Calculated properties

compound	space group	theory	result
MgNi2P	Pnma	r2SCAN	volume of the unit cell 200.7 Å³; number of formula units Z 4; volume per atom 12.54 Å³
orthorhombic CoNiGeSi	Pmc2$_1$	PET-OMat-S (machine-learned potential)	volume of the unit cell 101.5 Å³; number of formula units Z 2
trigonal NbW$_3$S$_2$Se$_6$	P3m1	r2SCAN+D3(BJ)	volume of the unit cell 241.8 Å³; number of atoms in the cell 12
delta′-Ti$_2$N	-	PET-MAD-S 1.6 (machine-learned potential)	volume of the unit cell (Z = 4) 150.8 Å³; volume per atom 12.57 Å³
orthorhombic Ru$_6$Ag$_6$CuNi$_3$	Fmm2	r2SCAN	volume of the unit cell (64 atoms) 910.8 Å³
full-Heusler Li$_2$TlBi	-	r2SCAN	volume of the unit cell (Z = 4) 365.8 Å³
orthorhombic V$_4$C$_3$	Cmmm	PET-MAD-S 1.6 (machine-learned potential)	volume of the unit cell (Z = 2) 137.8 Å³
LiInSn2	P212121	r2SCAN	volume of the unit cell 469.8 Å³; number of formula units Z 4; volume per atom 29.36 Å³
rhombohedral ScAlF$_6$	R$\bar{3}$	r2SCAN+rVV10	volume of the unit cell (hexagonal axes) 292.8 Å³; number of atoms in the cell 24
tetragonal V$_2$MoIr$_9$	P4/mmm	HSE06	volume of the unit cell 165.8 Å³; number of atoms in the cell 12; volume per atom 13.82 Å³
orthorhombic RhTe$_3$	Pnnm	r2SCAN	volume of the unit cell (Z = 4) 420.3 Å³
hexagonal NaSnN	P6$_3$mc	PBEsol+D3(BJ)	volume of the unit cell 101.2 Å³; number of atoms in the cell 6; volume per atom 16.86 Å³
monoclinic MnTi$_2$S$_4$	C2/m	PBEsol	volume of the unit cell (Z = 2) 222.4 Å³; volume per atom 15.88 Å³
triclinic Zn$_8$CrTa$_{15}$N$_{32}$	P1	r2SCAN	volume of the unit cell 664.2 Å³; number of formula units Z 1; volume per atom 11.86 Å³
ZrPd3Si2	P6/mmm	BEEF-vdW	volume of the unit cell 98.42 Å³; number of atoms in the cell 6; volume per atom 16.40 Å³
WC-type TaC	P-6m2	PBE	volume of the unit cell (Z = 1) 23.20 Å³
Cu1 Rh2 Ru1 Sc8	I4/mmm	SOGGA11	volume of the unit cell 507.8 Å³; number of atoms in the cell 24
monoclinic Cd$_4$S$_3$Se	Pm	PBEsol+D3(BJ)	volume of the unit cell 392.9 Å³; number of atoms in the cell 16
BeBrF	P21/c	r2SCAN+rVV10	volume of the unit cell 227.2 Å³; number of formula units Z 4; volume per atom 18.93 Å³
beta-LiPb	-	r2SCAN+rVV10	volume of the unit cell (Z = 1) 43.62 Å³
orthorhombic ZrReB$_3$	Cmcm	r2SCAN	volume of the unit cell 202.8 Å³; number of formula units Z 4
cubic TiIrCuIn	F$\bar{4}$3m	optPBE-vdW	volume of the unit cell (Z = 4) 256.5 Å³
GaSn16(BF4)7F28	Cm	r2SCAN+rVV10	volume of the unit cell 2442 Å³; number of atoms in the cell 160; volume per atom 15.26 Å³
rhombohedral KTcCl$_6$	R$\bar{3}$m	r2SCAN	volume of the unit cell (hexagonal axes) 622.9 Å³; number of formula units Z 3